W5GeSi9 (I4mm, No. 107), niobium substitutional on tungsten (site 1 of 5), 5% Nb doping | DFT (r2SCAN) | electronic density of states near the Fermi level (within about 0.4 eV): 0.140 states/eV per atom
HfZrTaNbSn2 (Ama2, No. 40) | DFT-PBEsol | electronic density of states near the Fermi level (within about 0.4 eV): 0.575 states/eV per atom | energy per atom referenced to the C2 atomic arrangement: 0.252 meV atom⁻¹